First-principles data

formula; symmetry; theory; remark; result
In2Ga2SbAs3; P4mm; HISS; -; "unit-cell volume 178.7 Å³; number of formula units Z 1"
TiS2; Pnma; PBE; -; "unit-cell volume (Z = 4) 191.6 Å³; volume per atom 15.97 Å³"
trigonal ordered W0.5Mo0.5S0.5Se1.5; P3m1, No. 156; GFN1-xTB (tight binding); doubtful: it relaxed to a cell whose proportions differ from the given one's by over 8%; "cell volume 112.4 Å³; number of atoms in the cell 6"
trigonal BaBe2P2; P-3m1, No. 164; r2SCAN; -; "volume of the unit cell 94.33 Å³; number of formula units Z 1"
trigonal GeSi5C6; P3m1, No. 156; PBE; -; cell volume V (Z = 1) 130.2 Å³
trigonal ordered Hg0.5Zn0.5S; P3m1, No. 156; PET-OMat-S (machine-learned potential); -; "unit-cell volume 281.1 Å³; number of atoms in the cell 12; volume per atom 23.42 Å³"
Cd6MgSe3Te4; R3m; HSEsol; -; "cell volume (hexagonal axes) 1306 Å³; number of atoms in the cell 42"
RuPb8; P-62m; MACE-MPA-0 (machine-learned potential); -; "unit cell volume 261.5 Å³; number of formula units Z 1"